DFT results

r²SCAN gives Er2Mn3Si5 (P4/mnc) a net moment of the non-4f electrons of 1.7 μB per formula unit, a magnetisation excluding the 4f contribution of 0.13 T and a percent spin polarization at the Fermi level excluding 4f moments of 12.